First-principles data

We ran r2SCAN on trigonal TiCuTe2 (P3m1) and found that its unit cell volume is 97.96 Å³ and its number of atoms in the cell is 4.
When rhombohedral NbCuO3 (R-3c) is calculated with SevenNet-l3i5 (machine-learned potential), the unit-cell volume (hexagonal axes, 30 atoms) is 343.5 Å³ and the volume per atom is 11.45 Å³.
When tetragonal In2Ga3As4Bi (I-4m2) is calculated with SCAN+rVV10, the unit cell volume (Z = 2) is 525.2 Å³.
We ran MACE-MPA-0 (machine-learned potential) on cubic TiC and found that its volume of the conventional unit cell is 81.32 Å³ and its number of atoms in the cell is 8.
When trigonal ZnLiCsO2 (P3m1) is calculated with PBEsol+D3, the unit-cell volume (Z = 1) is 71.20 Å³.
When rhombohedral Ni2CoFe2 (R-3m) is calculated with r2SCAN, the unit cell volume (hexagonal axes) is 167.2 Å³ and the number of formula units Z is 3.
When Ag2In (P63/mmc) is calculated with PBE, the unit cell volume (6 atoms) is 118.2 Å³.
When tetragonal Fe4WMoTi6 (I4/mmm) is calculated with EAM (force field), the unit-cell volume is 359.2 Å³, the number of formula units Z is 2 and the volume per atom is 14.97 Å³.
We ran HSE06 on monoclinic AlScIn2O6 (C2/m) and found that its volume of the conventional unit cell is 219.8 Å³ and its number of atoms in the cell is 20.
We ran r2SCAN on orthorhombic NiCs2P2 (Cmcm) and found that its conventional cell volume (Z = 4) is 603.0 Å³.
When WMo (Cmmm) is calculated with PBEsol, the volume of the conventional unit cell (4 atoms) is 62.06 Å³.
When Cu4CdHgI8 (Amm2) is calculated with LDA, the cell volume V (28 atoms) is 848.1 Å³.
When LiLaSe2 (R-3m) is calculated with r2SCAN, the unit-cell volume (hexagonal axes, 12 atoms) is 313.3 Å³.
When M'-TaLuO4 (P2/c) is calculated with r2SCAN, the cell volume V is 142.7 Å³, the number of atoms in the cell is 12 and the volume per atom is 11.89 Å³.
We ran PBEsol on tetragonal ZnNa2O2 (I4/mmm) and found that its unit-cell volume is 143.1 Å³, its number of formula units Z is 2 and its volume per atom is 14.31 Å³.
We ran PET-OMAD-S (machine-learned potential) on monoclinic Ti2ScHfSi4 (Pm) and found that its unit cell volume is 126.2 Å³ and its number of atoms in the cell is 8.